Calculated properties

[MACE-MPA-0 (machine-learned potential)] Ca₃GeSe₄ in Pmmm, #47: unit cell volume = 206.7 Å³, number of atoms in the cell = 8, volume per atom = 25.83 Å³
[HSE06] AlSnSe in P4/nmm, #129: unit-cell volume (Z = 2) = 143.5 Å³, volume per atom = 23.91 Å³
[PBE] Li₅CsS₃ in P4/nmm, #129: volume of the unit cell (Z = 2) = 355.9 Å³, volume per atom = 19.77 Å³
[PET-OMat-S (machine-learned potential)] TiSrO₃ in Amm2, #38: conventional cell volume (10 atoms) = 123.6 Å³
[r2SCAN] MoW₂Ge₃Si₃ in I4mm, #107: volume of the conventional unit cell (18 atoms) = 256.0 Å³
[MACE-MPA-0 (machine-learned potential)] PdCoB in Ima2, #46: unit-cell volume = 124.1 Å³, number of atoms in the cell = 12, volume per atom = 10.34 Å³
[PBEsol] SrI₂ in P6̄2m, #189: cell volume = 326.9 Å³, number of atoms in the cell = 9, volume per atom = 36.33 Å³
[PET-OMAD-S (machine-learned potential)] Nb₄Ta₃N₇ in C2/m, #12: cell volume = 294.3 Å³, number of atoms in the cell = 28, volume per atom = 10.51 Å³
[r2SCAN] Ti₂Mg₁₅O₁₄NF₄ in Pm, #6: unit cell volume (72 atoms) = 702.7 Å³
[LDA] TaGa in P4/mmm: unit-cell volume (2 atoms) = 31.43 Å³
[HSE06] Fe₂O₃ in C2/m, #12: unit cell volume (Z = 4) = 236.4 Å³, volume per atom = 11.82 Å³
[SCAN] Hf₂PbSrO₆ in Fm3̄m, #225: cell volume V (40 atoms) = 549.8 Å³, volume per atom = 13.75 Å³
[PBEsol+D3] LiHgAs in F-43m: unit cell volume (Z = 4) = 241.4 Å³, volume per atom = 20.12 Å³
[r²SCAN+SOC] Al₇Ag in Pmmm, #47: unit cell volume = 129.4 Å³, number of atoms in the cell = 8
[RPBE] L21 AlRu₂Nb: cell volume (16 atoms) = 241.0 Å³
[PBE] GaIn₃Ag₃Au in Amm2, #38: unit-cell volume (Z = 2) = 328.6 Å³
[HSE06] CuGeO₃ in P2₁/c, #14: unit cell volume (Z = 4) = 204.8 Å³
[LDA] MgCdHg2Te4 in P-42m: unit-cell volume = 266.0 Å³, number of formula units Z = 1
[PBEsol] SnCdS₂ in Pmmm, #47: conventional cell volume (Z = 3) = 260.9 Å³
[PBEsol] In₂HgSrGe in I4mm, #107: unit-cell volume = 259.6 Å³, number of atoms in the cell = 10
[LDA] MgRbCl₃ in Pm3̄m, #221: unit cell volume (5 atoms) = 116.5 Å³
[PBEsol] PbHg₃CdSe₅ in Imm2, #44: volume of the conventional unit cell = 612.9 Å³, number of formula units Z = 2
[HSE06] ZnNiCoZr in F4̄3m, #216: volume of the conventional unit cell = 218.7 Å³, number of formula units Z = 4, volume per atom = 13.67 Å³
[r2SCAN] Ga2Al3PSb3As in C2: cell volume V (40 atoms) = 1039 Å³